Simulation summary

| crystal | symmetry | theory | result |
|---|---|---|---|
| trigonal KNaCrO4 | P3m1 | r2SCAN meta-GGA | hull distance 18 meV per atom; atomization energy per atom 4.49 eV/atom; mass per unit volume 2.80 g/cm^3 |
| orthorhombic CsYbI3 | Pnma | r2SCAN+rVV10 | hull distance 18 meV per atom; atomization energy per atom 3.25 eV/atom; mass per unit volume 5.17 g/cm^3; formation enthalpy with spin-orbit coupling -1.734 eV/atom |
| tetragonal Cs2Ag2TiS4 | P42/mcm | r2SCAN+rVV10 | hull distance 0.0 meV per atom; atomization energy per atom 3.99 eV/atom; mass per unit volume 4.46 g/cm^3 |
| monoclinic ordered La2In0.5Al0.5 | C2/m | r2SCAN meta-GGA | hull distance 42 meV per atom; atomization energy per atom 3.99 eV/atom; mass per unit volume 6.20 g/cm^3 |
| CsPuBr2Cl6 | P-1 | r2SCAN+rVV10 | hull distance 52 meV per atom; atomization energy per atom 3.10 eV/atom; mass per unit volume 4.00 g/cm^3; formation enthalpy with spin-orbit coupling -1.602 eV/atom |
| C6H4Cl2MnN2 | P21/c | r2SCAN+rVV10 | hull distance 253 meV per atom; atomization energy per atom 5.01 eV/atom; mass per unit volume 1.78 g/cm^3 |
| KSr2AtO6 | R-3 | r2SCAN meta-GGA | hull distance 0.0 meV per atom; mass per unit volume 5.21 g/cm^3; formation enthalpy with spin-orbit coupling -1.685 eV/atom |
| C15H7BBr4F2N2 | C2/c | r2SCAN+rVV10 | hull distance 290 meV per atom; atomization energy per atom 5.23 eV/atom; mass per unit volume 2.40 g/cm^3 |